Calculated properties

1. AlMnV (I4mm): r²SCAN second-order elastic constant C11 181 GPa, second-order elastic constant C12 62.3 GPa, second-order elastic constant C13 60.5 GPa, second-order elastic constant C33 202 GPa, second-order elastic constant C44 114 GPa, second-order elastic constant C66 122 GPa
2. MoCuO4-III: r²SCAN second-order elastic constant C11 178 GPa, second-order elastic constant C12 99.3 GPa, second-order elastic constant C13 101 GPa, second-order elastic constant C22 249 GPa, second-order elastic constant C23 103 GPa, second-order elastic constant C33 190 GPa
3. Cr3Mo3Ge2 (Pmm2): r²SCAN second-order elastic constant C44 90.4 GPa, second-order elastic constant C55 103 GPa, second-order elastic constant C66 98.2 GPa
4. Ti15TaO32 (P-4m2): r2SCAN+U second-order elastic constant C11 367 GPa, second-order elastic constant C12 148 GPa, second-order elastic constant C13 147 GPa, second-order elastic constant C33 213 GPa, second-order elastic constant C44 49.6 GPa, second-order elastic constant C66 62.3 GPa
5. MnFe2Ge (Fm-3m): r²SCAN second-order elastic constant C11 164 GPa, second-order elastic constant C12 118 GPa, second-order elastic constant C44 119 GPa
6. SnAu2Ba5 (I4/mcm): r²SCAN second-order elastic constant C11 37.6 GPa, second-order elastic constant C12 20.8 GPa, second-order elastic constant C13 18.1 GPa, second-order elastic constant C33 29.5 GPa, second-order elastic constant C44 7.6 GPa, second-order elastic constant C66 9.8 GPa
7. Zn3Sc2La (P4/mmm): r²SCAN second-order elastic constant C11 82.3 GPa, second-order elastic constant C12 56.1 GPa, second-order elastic constant C13 57.9 GPa, second-order elastic constant C33 98.7 GPa, second-order elastic constant C44 48.2 GPa, second-order elastic constant C66 64.9 GPa
8. AlFeSm3S7 (P63): r²SCAN second-order elastic constant C11 107 GPa, second-order elastic constant C12 43.4 GPa, second-order elastic constant C13 49.2 GPa, second-order elastic constant C33 94.6 GPa, second-order elastic constant C44 36.0 GPa
9. Tl-2212 (Cu2CaBa2Tl2O8): r²SCAN second-order elastic constant C11 174 GPa, second-order elastic constant C12 68.9 GPa, second-order elastic constant C13 55.1 GPa, second-order elastic constant C33 143 GPa, second-order elastic constant C44 40.9 GPa, second-order elastic constant C66 66.9 GPa
10. La6Ge2SeS3 (C2/m): r2SCAN+rVV10 second-order elastic constant C11 163 GPa, second-order elastic constant C12 26.8 GPa, second-order elastic constant C13 28.5 GPa, second-order elastic constant C22 128 GPa, second-order elastic constant C23 67.9 GPa, second-order elastic constant C33 119 GPa
11. Ag3PtCa4 (Pm): r²SCAN second-order elastic constant C11 71.9 GPa, second-order elastic constant C12 39.4 GPa, second-order elastic constant C13 29.1 GPa, second-order elastic constant C22 74.2 GPa, second-order elastic constant C23 37.3 GPa, second-order elastic constant C33 55.3 GPa
12. Pt3Ba8P (R-3m): r2SCAN+rVV10 second-order elastic constant C11 33.2 GPa, second-order elastic constant C12 14.1 GPa, second-order elastic constant C13 8.9 GPa, second-order elastic constant C33 19.1 GPa, second-order elastic constant C44 3.5 GPa, second-order elastic constant C14 1.6 GPa
13. In2CuSe3S (P1): r2SCAN+rVV10 second-order elastic constant C11 49.3 GPa, second-order elastic constant C12 36.8 GPa, second-order elastic constant C13 32.7 GPa, second-order elastic constant C22 50.5 GPa, second-order elastic constant C23 33.5 GPa, second-order elastic constant C33 50.8 GPa
14. CrInBi2O6 (P21/c): r2SCAN+U second-order elastic constant C44 77.3 GPa, second-order elastic constant C55 73.7 GPa, second-order elastic constant C66 65.7 GPa, second-order elastic constant C15 -2.4 GPa, second-order elastic constant C25 2.7 GPa, second-order elastic constant C35 6.9 GPa
15. TiGeSi (Fdd2): r²SCAN second-order elastic constant C11 283 GPa, second-order elastic constant C12 89.7 GPa, second-order elastic constant C13 23.6 GPa, second-order elastic constant C22 372 GPa, second-order elastic constant C23 34.9 GPa, second-order elastic constant C33 282 GPa
16. YLa2P3 (P-3m1): r2SCAN+rVV10 second-order elastic constant C11 147 GPa, second-order elastic constant C12 42.4 GPa, second-order elastic constant C13 55.6 GPa, second-order elastic constant C33 137 GPa, second-order elastic constant C44 66.0 GPa, second-order elastic constant C14 18.3 GPa
17. Bi4AuMg10 (I4/m): r2SCAN+rVV10 second-order elastic constant C11 46.5 GPa, second-order elastic constant C12 38.1 GPa, second-order elastic constant C13 36.4 GPa, second-order elastic constant C33 48.1 GPa, second-order elastic constant C44 8.7 GPa, second-order elastic constant C66 10.3 GPa
18. SrGa2(P2O7)2 (P-1): r²SCAN second-order elastic constant C44 58.6 GPa, second-order elastic constant C55 58.6 GPa, second-order elastic constant C66 37.2 GPa, second-order elastic constant C14 3.8 GPa, second-order elastic constant C15 -15.0 GPa, second-order elastic constant C16 19.2 GPa
19. YbGa2Se4 (Cccm): r2SCAN+rVV10 second-order elastic constant C11 116 GPa, second-order elastic constant C12 24.3 GPa, second-order elastic constant C13 23.5 GPa, second-order elastic constant C22 69.9 GPa, second-order elastic constant C23 18.1 GPa, second-order elastic constant C33 76.4 GPa
20. Eu2In (Pnma): r²SCAN second-order elastic constant C44 18.5 GPa, second-order elastic constant C55 9.1 GPa, second-order elastic constant C66 12.0 GPa
21. C12H17NO4 (C2/c): r2SCAN+rVV10 second-order elastic constant C44 28.2 GPa, second-order elastic constant C55 3.5 GPa, second-order elastic constant C66 4.8 GPa, second-order elastic constant C15 0.3 GPa, second-order elastic constant C25 -0.7 GPa, second-order elastic constant C35 1.9 GPa
22. Ti2NiO5 (C2/c): r2SCAN+U second-order elastic constant C44 84.6 GPa, second-order elastic constant C55 84.6 GPa, second-order elastic constant C66 80.8 GPa, second-order elastic constant C15 11.8 GPa, second-order elastic constant C25 17.0 GPa, second-order elastic constant C35 -14.1 GPa
23. MoO2Br2 (Cc): r2SCAN+rVV10 second-order elastic constant C11 31.6 GPa, second-order elastic constant C12 10.6 GPa, second-order elastic constant C13 11.3 GPa, second-order elastic constant C22 76.8 GPa, second-order elastic constant C23 42.8 GPa, second-order elastic constant C33 66.9 GPa
24. Ti2MnO5 (Cmcm): r2SCAN+U second-order elastic constant C44 72.4 GPa, second-order elastic constant C55 66.2 GPa, second-order elastic constant C66 47.7 GPa